pyrochlore calcium pyroniobate by an optimally tuned hybrid (PBE-based) → optimally tuned αSR 31.5 %, Wannier spread Ω of the orbital used for tuning 1.16 Å²